First-principles data

r2SCAN+rVV10 predicts that the rubidium barium tin telluride Rb2BaSn2Te4 [C2/m, #12] has an abs(C_Q) for Ba of 25.4 MHz, a Ba NQR frequency ν_NQR (highest line) of 14.1 MHz, a V_zz(Sn) of -8.44 ×10²¹ V/m² and a η_Q(Sn) of 0.29. r2SCAN+rVV10 gives Ag2ReCl6 [R-3] an elastic stiffness C15 of 1.6 GPa. r²SCAN gives the manganese nickel germanide Mn2NiGe [P4/mmm, #123] a modulus of rigidity of 71.0 GPa, a Young's modulus E of 177 GPa, a Poisson's ratio (μ) of 0.24, a mass per unit volume of 7.66 g/cc, an inverse volume compressibility of 114 GPa and a universal anisotropic index of 0.44. r²SCAN predicts that Ag4Cl3F2 [C2/c, #15] has a formation energy from the elements of -0.83 eV per atom. HSE gives the mercury beryllium selenide HgBe2Se3 [Cc, #9] a theoretical E_g (direct) of 2.57 eV, a mass per unit volume of 6.18 g/cc and an energy relative to competing phases of 50 meV per atom. r²SCAN gives the SiGe (110)–YH2 interface an areal energy density of the interface of 0.36 J m⁻². r2SCAN with HSE06 band edges gives an interstitial H atom (H(i)) in half-Heusler CoTiSb a (+/0) defect level above the top of the valence band of 1.37 eV, a (+/0) defect level below the bottom of the conduction band of 0.03 eV, a (0/-) defect level above the top of the valence band of 1.39 eV and a (0/-) defect level below the bottom of the conduction band of 0.02 eV. r2SCAN+rVV10 with HSE06 band edges gives Ta(110) on LaOBr(001) (matlockite structure) a φ_Bn of 1.24 eV. r2SCAN with HSE06's shift predicts that Sb51Se49 glass (remark: a learned potential made the glass; this method failed a lab check: Tauc gap, between like materials) has a theoretical band gap energy by the Tauc method of 0.863 eV. HSE predicts that HfOS [P213, #198] has a theoretical E_g (direct) of 4.78 eV. GGA-PBEsol predicts that the lanthanum indium sulfide LaInS2 [R-3m, #166] (biaxial ε_∥ = +3%, (0001) plane) has a hole eff. mass (directional harmonic avg.) of 0.342 mₑ, a strain energy per atom of 9.627 meV per atom and a ⟨σ_∥⟩ (tension positive) of 1.919 GPa. r²SCAN gives the Pt-Au-Cu compound Pt2AuCu [P63/mmc, #194] a unit cell dimension a of 2.763 Å, a length of lattice vector c of 18.18 Å, a mass per unit volume of 17.98 g/cc, an average nearest-neighbor distance of 2.655 Å and a separation of the closest pair of atoms of 2.618 Å.